formula & space group & functional & mean interband ε″ (800–2500 nm) \\
\hline
intermetallic Ba$_{2}$SrZn$_{6}$ & No. 191 & DFT (r2SCAN) & 31 \\
calcium aluminum silicide Ca$_{3}$Al$_{4}$Si$_{2}$ & No. 12 & DFT (r2SCAN) & 12 \\
rhodium gallium germanide Rh$_{5}$Ga$_{4}$Ge & No. 123 & DFT (r2SCAN) & 29 \\
silver vanadium selenide Ag$_{2}$VSe$_{4}$ & No. 111 & r2SCAN+rVV10 & 1.9 \\
Y$_{6}$PdP$_{2}$Se$_{3}$ & No. 12 & DFT (r2SCAN) & 21 \\
Sc5Ni2 & Ibam & DFT (r2SCAN) & 29 \\
intermetallic Ba$_{2}$Ag$_{3}$ZnBi$_{4}$ & No. 115 & r2SCAN+rVV10 & 16 \\
lithium ruthenium arsenide LiRuAs & No. 129 & DFT (r2SCAN) & 8.2 \\